DFT results

r²SCAN gives Fr3AmSb2O6 (P-3m1) a net moment of 6.0 μB per formula unit.
r2SCANh gives Y11Ga20SbO48 (C2) a total magnetic moment per formula unit of 0.00 μB.